Calculated properties

Formula	Symmetry	Theory	Result
Ti3O5	P2/c	r²SCAN+U	hole effective mass at 5° from the normal to the bc plane 5.2 m0; hole eff. mass (b direction) 7.2 m0; valence-band hole effective mass at an angle of 5° to c 26 m0
monoclinic CaC2O4	C2/m	r2SCAN	valence-band hole effective mass at an angle of 5° to c 6.7 m0; hole effective mass at 5° from the normal to the bc plane 34 m0
rhombohedral K4Ac3NpS8	R-3m	r²SCAN+rVV10	in-plane (ab) hole effective mass 3.1 m0
trigonal TlAgNpCl6	P-31c	r²SCAN+rVV10	in-plane (ab) hole effective mass 3.0 m0; hole effective mass along c 2.6 m0
Na2Cu2PoO6	C2/m	r2SCAN	hole eff. mass (b direction) 9.5 m0; hole effective mass at 4° from the a axis 10 m0; m* of holes at 4° from the normal to (001) 35 m0
KBe2CrF8	R-3	r²SCAN+U	in-plane (ab) hole effective mass 46 m0
monoclinic KTlGeS3	C2/m	r²SCAN+rVV10	hole eff. mass (b direction) 0.51 m0; m*_h (2° off [10−1]) 2.0 m0; m* of holes at 22° from the normal to (001) 4.4 m0
NdMnO3	Pnma	r²SCAN+U	hole eff. mass (b direction) 2.0 m0; hole effective mass along the a axis 2.4 m0; hole effective mass along c 2.8 m0
trigonal K2Bi2Al2O7	P-3m1	r2SCAN	in-plane (ab) hole effective mass 1.5 m0
La2SnO5	Pnma	r2SCAN	hole effective mass along c 3.1 m0; hole effective mass along the a axis 6.8 m0; hole eff. mass (b direction) 14 m0
trigonal Bi4SiTe7	P-3m1	r²SCAN+rVV10	in-plane (ab) hole effective mass 0.38 m0; hole effective mass along c 0.72 m0
monoclinic Tl2RuW3O12	C2/m	r2SCAN	m* of holes at 15° from the normal to (001) 5.5 m0; hole eff. mass (b direction) 9.3 m0; hole effective mass at 15° from the a axis 13 m0
monoclinic TaP2O7	P21	r2SCAN	hole eff. mass (b direction) 6.2 m0; m*_h (9° off [101]) 8.1 m0; m*_h (10° off [10−1]) 16 m0
rhombohedral BaCaPCl	R3m	r²SCAN+rVV10	in-plane (ab) hole effective mass 3.0 m0; hole effective mass along c 5.8 m0
monoclinic RbAuCl4	C2/c	r²SCAN+rVV10	hole eff. mass (b direction) 2.8 m0; hole effective mass at 2° from the normal to the bc plane 6.4 m0; valence-band hole effective mass at an angle of 2° to c 7.9 m0
monoclinic C22H34Cu2I2O4S4	C2/m	r²SCAN+rVV10	valence-band hole effective mass at an angle of 2° to c 14 m0; hole effective mass at 2° from the normal to the bc plane 47 m0